DFT results

r²SCAN gives RaCa<sub>2</sub>Y<sub>6</sub>O<sub>12</sub> (P-6) a volume of 14.7 Å³ per atom.
GGA-PBEsol predicts that InAlO<sub>3</sub> (R3m) (+0.5% uniaxial strain parallel to [11-20]) has a volume of 10.9 Å³ per atom.
HSE predicts that KRbHgTe (F-43m) has a volume of 39.1 Å³ per atom.
MACE-MPA-0 (machine-learned potential) gives ordered Si<sub>0.5</sub>Sn<sub>0.5</sub> (Pmma) (pressurized to 8 GPa) a volume of 24.7 Å³ per atom.